Calculated properties

BiMnO₅V(1 0 0) (space group P1̄, #2), terminated by BiO over O | r2SCAN+U | surface formation energy: 0.46 J m-2